Cu4Ni4Pt in I4/mmm was studied in r2SCAN, where its elastic stiffness constant C11 equals 310 GPa, its elastic stiffness constant C12 equals 98.6 GPa, its elastic stiffness constant C13 equals 160 GPa, its elastic stiffness constant C33 equals 237 GPa, its elastic stiffness constant C44 equals 111 GPa and its elastic stiffness constant C66 equals 38.8 GPa.